DFT results

r²SCAN+rVV10 shifted to the HSE06 gap predicts that TlYCl$_{4}$ (#15) has a n (E ∥ b, λ = 589 nm) of 1.87, a n(589 nm, E ⊥ ab) of 1.87 and a real part of the refractive index for E ∥ a at 589 nm of 1.90.